Computed values

Cd₃Zn₃TeS₃Se₂ [Cm] by PET-OMat-S (machine-learned potential) -> cell volume V 618.4 Å³, number of formula units Z 2, volume per atom 25.77 Å³
MgZn₄S₂Se₃ [R3m] by PET-OMAD-S+D3(BJ) (machine-learned potential) -> cell volume V (hexagonal axes) 633.0 Å³, number of atoms in the cell 30, volume per atom 21.10 Å³
Bi₄Te₂S [R3̄m] by DFT-LDA -> cell volume V (hexagonal axes, 21 atoms) 655.4 Å³
Hf₃VN [Cmcm] by r2SCAN+rVV10 -> cell volume V (Z = 4) 326.2 Å³, volume per atom 16.31 Å³
Sr₂PtH₆ [Cmce] by HSE06 hybrid DFT -> cell volume V (Z = 4) 438.6 Å³
GaBP2 [P3m1] by DFT (PBEsol) -> cell volume V 62.24 Å³, number of atoms in the cell 4
Lu₅Sn₃ [P6₃/mcm] by PET-OMat (a learned potential that was trained on PBE), at its own relaxed structure and not DFT's -> cell volume V 424.6 Å³, number of atoms in the cell 16, volume per atom 26.54 Å³
chalcopyrite AgInSe₂ by MS-PBEl -> cell volume V (Z = 4) 455.7 Å³
HfNb₃Ga₂N₂ [P3m1] by DFT (PBEsol) -> cell volume V (Z = 1) 113.7 Å³, volume per atom 14.21 Å³
BAl₂As₂Sb [Imm2] by DFT (PBEsol) -> cell volume V (Z = 2) 255.5 Å³
Ru₄Rh₃Co [Pm] by MACE-MPA-0 (machine-learned potential) -> cell volume V (Z = 1) 109.0 Å³
NbIrTiAl [F4̄3m] by HISS (remark: not the ground state) -> cell volume V 247.4 Å³, number of formula units Z 4
Sc₅SnSe₄ [I4/m] by r2SCAN meta-GGA -> cell volume V (Z = 2) 430.6 Å³
TiWSi₄ [Amm2] by r2SCAN meta-GGA -> cell volume V 167.2 Å³, number of atoms in the cell 12
Zr₂CuAl [P4/mmm] by r2SCAN meta-GGA -> cell volume V 72.24 Å³, number of formula units Z 1
ReTeSe [F4̄3m] by r2SCAN meta-GGA -> cell volume V 1090 Å³, number of atoms in the cell 48, volume per atom 22.70 Å³
CuCoSnSe₄ [Imma] by DFT (PBEsol) -> cell volume V (Z = 4) 569.4 Å³
Li₄BaSrTe₄ [P4/mmm] by HSEsol -> cell volume V 266.9 Å³, number of atoms in the cell 10
WRh₆Sn [P4/mmm] by r2SCAN meta-GGA -> cell volume V 116.7 Å³, number of formula units Z 1, volume per atom 14.59 Å³
AgAuIn₂ [P3̄m1] by r2SCAN meta-GGA -> cell volume V (4 atoms) 90.44 Å³
K₂LiMnH₆ [P3̄m1] by DFT (PBEsol) -> cell volume V (Z = 1) 132.3 Å³
Sr₃GeO₅ [I4cm] by r2SCAN+rVV10 -> cell volume V (36 atoms) 526.0 Å³
Th₂NiSi₂ [C2/m] by r2SCAN meta-GGA -> cell volume V 417.8 Å³, number of atoms in the cell 20, volume per atom 20.89 Å³
Ca2Hg [Pnma] by r2SCAN+rVV10 -> cell volume V (Z = 4) 367.8 Å³